Calculated properties

cubic CdPtSi (space group #216) was studied in PBEsol, where its unit cell volume (Z = 4) equals 222.6 Å³.